First-principles data

When a sulfur interstitial defect in HfY$_2$N$_3$ in #71 is calculated with DFT-r2SCAN (remark: with one N atom pushed out of its site, with the framework broken), the S binding energy (one added atom) is -3.05 eV.